Calculated properties

Bi2Se3, sheet by PBEsol+D3(BJ) → electron affinity χ 5.23 eV
TiSSe, sheet, constrained to the SnSSe lattice by DFT-HSE06 (remark: doubtful) → electron affinity χ 5.10 eV